Calculated properties

Calculations on Ir2SnSi2 in I4/mmm with r2SCAN yield a unit cell volume (10 atoms) of 163.5 Å³ and a volume per atom of 16.35 Å³.